Computed values

BHO4Zn2 (space group P21, no. 4), p-type carriers by HSE06 + spin-orbit coupling → 600 K Seebeck coefficient when doped to 1e+18 carriers per cubic centimeter 789 μV/K, 600 K Seebeck coefficient when doped to 1e+19 carriers per cubic centimeter 591 μV/K, 600 K Seebeck coefficient when doped to 1e+20 carriers per cubic centimeter 392 μV/K, 600 K Seebeck coefficient when doped to 1e+21 carriers per cubic centimeter 194 μV/K
Ca4In2N (space group I41/amd, no. 141), electrons in the conduction band by r2SCAN + spin-orbit coupling (remark: The undoped crystal's own electrons and holes change the coefficient by 10 μV/K or more up to 10²¹ per cm³ at 300 K, up to 10²¹ at 600 K and up to 10²¹ at 900 K, and the second set's often at heavier doping and lower temperature too. Those values, of which some even have their sign reversed, hang on the overlap, and on giving electrons and holes the same relaxation time. r2SCAN can close a real gap. HSE06 gives these bands no gap) → 600 K Seebeck coefficient when doped to 1e+18 carriers per cubic centimeter 22 μV/K, 600 K Seebeck coefficient when doped to 1e+19 carriers per cubic centimeter 22 μV/K, 600 K Seebeck coefficient when doped to 1e+20 carriers per cubic centimeter 22 μV/K, 600 K Seebeck coefficient when doped to 1e+21 carriers per cubic centimeter 21 μV/K
FNSr2 (space group Fd-3m, no. 227), p-type carriers by r2SCAN + spin-orbit coupling (remark: The holes are so heavy that they may hop rather than move in bands, which the calculation assumes) → 600 K Seebeck coefficient when doped to 1e+18 carriers per cubic centimeter 914 μV/K, 600 K Seebeck coefficient when doped to 1e+19 carriers per cubic centimeter 715 μV/K, 600 K Seebeck coefficient when doped to 1e+20 carriers per cubic centimeter 517 μV/K, 600 K Seebeck coefficient when doped to 1e+21 carriers per cubic centimeter 322 μV/K
alpha-Br4K2Zn, electrons in the conduction band by HSE06 + spin-orbit coupling → 600 K Seebeck coefficient when doped to 1e+18 carriers per cubic centimeter -457 μV/K, 600 K Seebeck coefficient when doped to 1e+19 carriers per cubic centimeter -263 μV/K, 600 K Seebeck coefficient when doped to 1e+20 carriers per cubic centimeter -100 μV/K
Cs2NaO4V (space group P21/m, no. 11), p-type carriers by r2SCAN + spin-orbit coupling (remark: The holes are so heavy that they may hop rather than move in bands, which the calculation assumes) → 600 K Seebeck coefficient when doped to 1e+18 carriers per cubic centimeter 870 μV/K, 600 K Seebeck coefficient when doped to 1e+19 carriers per cubic centimeter 672 μV/K, 600 K Seebeck coefficient when doped to 1e+20 carriers per cubic centimeter 473 μV/K, 600 K Seebeck coefficient when doped to 1e+21 carriers per cubic centimeter 275 μV/K
LiSbSr (space group Pnma, no. 62), p-type carriers by r2SCAN + spin-orbit coupling (remark: The undoped crystal's own electrons and holes change the coefficient by 10 μV/K or more up to 10¹⁸ per cm³ at 900 K, and the second set's often at heavier doping and lower temperature too. Those values hang on the gap, and on giving electrons and holes the same relaxation time. r2SCAN usually makes a gap too narrow. HSE06 gives these bands a gap of 1.01 eV) → 600 K Seebeck coefficient when doped to 1e+18 carriers per cubic centimeter 468 μV/K, 600 K Seebeck coefficient when doped to 1e+19 carriers per cubic centimeter 279 μV/K, 600 K Seebeck coefficient when doped to 1e+20 carriers per cubic centimeter 129 μV/K
Cs2Mg(H2P2O7)2·2H2O (space group P-1, no. 2), p-type carriers by r2SCAN + spin-orbit coupling (remark: The holes are so heavy that they may hop rather than move in bands, which the calculation assumes) → 600 K Seebeck coefficient when doped to 1e+18 carriers per cubic centimeter 808 μV/K, 600 K Seebeck coefficient when doped to 1e+19 carriers per cubic centimeter 610 μV/K, 600 K Seebeck coefficient when doped to 1e+20 carriers per cubic centimeter 411 μV/K, 600 K Seebeck coefficient when doped to 1e+21 carriers per cubic centimeter 209 μV/K
wurtzite CuI, electrons in the conduction band by r2SCAN + spin-orbit coupling → 600 K Seebeck coefficient when doped to 1e+18 carriers per cubic centimeter -368 μV/K, 600 K Seebeck coefficient when doped to 1e+19 carriers per cubic centimeter -182 μV/K, 600 K Seebeck coefficient when doped to 1e+20 carriers per cubic centimeter -58 μV/K
HgCd4S5 (space group R3m), holes by r2SCAN + spin-orbit coupling (remark: The undoped crystal's own electrons and holes change the coefficient by 10 μV/K or more up to 10¹⁸ per cm³ at 900 K, and the second set's often at heavier doping and lower temperature too. Those values hang on the gap, and on giving electrons and holes the same relaxation time. r2SCAN usually makes a gap too narrow. HSE06 gives these bands a gap of 1.54 eV) → 600 K Seebeck coefficient when doped to 1e+18 carriers per cubic centimeter 624 μV/K, 600 K Seebeck coefficient when doped to 1e+19 carriers per cubic centimeter 426 μV/K, 600 K Seebeck coefficient when doped to 1e+20 carriers per cubic centimeter 230 μV/K, 600 K Seebeck coefficient when doped to 1e+21 carriers per cubic centimeter 76 μV/K
B-O5Ta2 (space group C2/c, no. 15), electrons in the conduction band by HSE06 + spin-orbit coupling → 600 K Seebeck coefficient when doped to 1e+18 carriers per cubic centimeter -792 μV/K, 600 K Seebeck coefficient when doped to 1e+19 carriers per cubic centimeter -594 μV/K, 600 K Seebeck coefficient when doped to 1e+20 carriers per cubic centimeter -395 μV/K, 600 K Seebeck coefficient when doped to 1e+21 carriers per cubic centimeter -200 μV/K
K2NaYF6 (space group Fm-3m), electrons by r2SCAN + spin-orbit coupling → 600 K Seebeck coefficient when doped to 1e+18 carriers per cubic centimeter -509 μV/K, 600 K Seebeck coefficient when doped to 1e+19 carriers per cubic centimeter -313 μV/K, 600 K Seebeck coefficient when doped to 1e+20 carriers per cubic centimeter -135 μV/K
Bi2MgO4 (space group C2/m), electrons by r2SCAN + spin-orbit coupling → 600 K Seebeck coefficient when doped to 1e+18 carriers per cubic centimeter -523 μV/K, 600 K Seebeck coefficient when doped to 1e+19 carriers per cubic centimeter -327 μV/K, 600 K Seebeck coefficient when doped to 1e+20 carriers per cubic centimeter -147 μV/K, 600 K Seebeck coefficient when doped to 1e+21 carriers per cubic centimeter -55 μV/K
TlCuZrS3 (space group Cmcm), electrons by HSE06 + spin-orbit coupling → 600 K Seebeck coefficient when doped to 1e+18 carriers per cubic centimeter -688 μV/K, 600 K Seebeck coefficient when doped to 1e+19 carriers per cubic centimeter -490 μV/K, 600 K Seebeck coefficient when doped to 1e+20 carriers per cubic centimeter -295 μV/K, 600 K Seebeck coefficient when doped to 1e+21 carriers per cubic centimeter -111 μV/K
Ga2Te3 (space group Cc, no. 9), electrons in the conduction band by HSE06 + spin-orbit coupling → 600 K Seebeck coefficient when doped to 1e+18 carriers per cubic centimeter -582 μV/K, 600 K Seebeck coefficient when doped to 1e+19 carriers per cubic centimeter -386 μV/K, 600 K Seebeck coefficient when doped to 1e+20 carriers per cubic centimeter -209 μV/K, 600 K Seebeck coefficient when doped to 1e+21 carriers per cubic centimeter -89 μV/K
Rb3HSe2O8 (space group C2/c), electrons by HSE06 + spin-orbit coupling → 600 K Seebeck coefficient when doped to 1e+18 carriers per cubic centimeter -502 μV/K, 600 K Seebeck coefficient when doped to 1e+19 carriers per cubic centimeter -306 μV/K, 600 K Seebeck coefficient when doped to 1e+20 carriers per cubic centimeter -130 μV/K
CaC2 (space group I4/mmm), holes by HSE06 + spin-orbit coupling → 600 K Seebeck coefficient when doped to 1e+18 carriers per cubic centimeter 721 μV/K, 600 K Seebeck coefficient when doped to 1e+19 carriers per cubic centimeter 523 μV/K, 600 K Seebeck coefficient when doped to 1e+20 carriers per cubic centimeter 325 μV/K, 600 K Seebeck coefficient when doped to 1e+21 carriers per cubic centimeter 140 μV/K